{"formula": "MoCoAl", "sg": "F-43m", "xc": "r²SCAN", "incompressibility [GPa]": 193}
{"formula": "SrCaZr2N4", "sg": "P4mm", "xc": "r²SCAN+D3(BJ)-ATM", "wavenumber of the lowest-lying optical phonon at the Brillouin zone centre (negative if imaginary) [cm-1]": -78.42, "orientationally averaged electronic relative permittivity ε_r,∞": 6.281, "direction-averaged n(0)": 2.506}
{"formula": "monoclinic lithium indium bromide (Li3InBr6)", "sg": "C2/c", "xc": "r²SCAN+rVV10", "electron m* at 3° relative to [10−1] [mₑ]": 0.63, "electron effective mass along [010] [mₑ]": 1.0, "m_e* at 28° from the (100) plane normal [mₑ]": 1.3}
{"formula": "monoclinic Sn(SH)I", "sg": "C2/m", "xc": "r²SCAN+rVV10", "Sn 5s electron count per atom (filled states)": 1.9, "tin 5s band centre (filled states only, valence band top at zero) [eV]": -5.18, "Sn 5p electron count per atom (filled states)": 1.6, "H 1s electron count per atom (filled states)": 0.5, "hydrogen 1s band centre (filled states only, valence band top at zero) [eV]": -5.24, "S 3p electron count per atom (filled states)": 4.5}